S7O (#4) by r2SCAN+D4 -> magnetic moment 0.00 μB/formula unit
Sr5Nb5O17 (#58) by r2SCAN -> magnetic moment 0.00 μB per formula unit
Fe5CoNi (Cm) by GAM (remark: another spin order may be lower) -> total magnetic moment 16.86 μB/formula unit
BiFeO3 (#221) by r2SCAN (remark: another spin order may be lower) -> total spin moment 3.53 μB/formula unit
Bi2In2Te5 (#8) by HSEsol -> magnetic moment per formula unit 0.00 μB
YSeCl (#62) by r2SCAN+D4 -> total spin moment per formula unit 0.00 μB
CsLiCu2Si4O12 (#12) by r2SCAN+U -> net magnetic moment per formula unit 0.00 μB
BaMn5O6 (#157) by r2SCAN+U -> total spin moment per formula unit 0.00 μB
In2TiAlSb2P2 (#1) by r2SCAN+rVV10 (remark: another spin order may be lower) -> total spin moment 1.00 μB/formula unit
Tl3FeI2F4 (#123) by r2SCAN -> magnetic moment 0.00 μB/formula unit
BaScPuO6 (#163) by r2SCAN -> total spin moment 1.00 μB/formula unit
KAuPo2 (P4/mbm) by r2SCAN+rVV10 -> magnetic moment per formula unit 0.00 μB